First-principles data

Compound & Symmetry & Theory & Result \\
\hline
Zr$_{12}$AlSi$_5$C$_6$ & P$\bar{6}$2m, No. 189 & DFT (PBEsol) & unit-cell volume 383.4 Å³; number of atoms in the cell 24 \\
AlB$_2$N$_3$ & Cm, No. 8 & DFT (r2SCAN) & cell volume V (12 atoms) 103.6 Å³; volume per atom 8.634 Å³ \\
ZrRuIrAl & Imm2, No. 44 & MACE-MPA-0 (machine-learned potential) & conventional cell volume (Z = 2) 125.9 Å³; volume per atom 15.74 Å³ \\
Cd3HgZn2Se6 & P3m1 & PET-MAD-S 1.6 (machine-learned potential) & unit cell volume 323.0 Å³; number of formula units Z 1 \\
B1 niobium carbide & - & RPBE & unit-cell volume 91.36 Å³; number of atoms in the cell 8 \\
Na$_2$Be$_4$(B$_2$O$_5$)(BO$_3$)$_2$ & P1, No. 1 & RPBE & cell volume (Z = 8) 1717 Å³ \\
Li$_4$AgI$_5$ & I4/m, No. 87 & HSEsol & volume of the unit cell 526.2 Å³; number of formula units Z 2 \\
Li$_8$Bi$_2$Po & Immm, No. 71 & DFT (r2SCAN) & cell volume V 455.2 Å³; number of atoms in the cell 22 \\
Ca3Fe2O5Cl2 & Cmme & r2SCAN+U & unit-cell volume 694.6 Å³; number of atoms in the cell 48 \\
Al5P2As2Sb & Imm2 & DFT (r2SCAN) & volume of the unit cell (20 atoms) 461.4 Å³ \\
Y$_2$Sc$_6$AlInN$_{10}$ & Pm, No. 6 & DFT (LDA) & volume of the unit cell 227.3 Å³; number of formula units Z 1 \\
W3Fe5 & P4/mmm & r2SCAN-L & conventional cell volume (Z = 1) 104.5 Å³ \\